DFT results

[DFT-PBE] cubic SrSnO3 [Pm-3m]: unit cell volume = 69.53 Å³, number of formula units Z = 1
[DFT (r2SCAN)] rock-salt MgS [Fm-3m]: unit cell volume (8 atoms) = 140.2 Å³
[optB88-vdW] rock-salt HfB [Fm-3m]: unit cell volume = 113.1 Å³, number of atoms in the cell = 8, volume per atom = 14.14 Å³
[r2SCAN+rVV10] LiGaCl4 [P21/c]: unit cell volume (Z = 4) = 558.5 Å³, volume per atom = 23.27 Å³
[hybrid DFT (HSE06)] NaLiO [F-43m]: unit cell volume (Z = 4) = 136.2 Å³
[DFT (r2SCAN)] Ca2CoZnO6 [C2/m]: unit cell volume (20 atoms) = 215.9 Å³
[SevenNet-l3i5+D3(BJ) (machine-learned potential)] ordered HfGe0.5Si0.5O4 [I-4]: unit cell volume = 241.5 Å³, number of atoms in the cell = 24
[PET-OMat-S+D3(BJ) (machine-learned potential)] 4H-ZnS: unit cell volume = 155.7 Å³, number of formula units Z = 4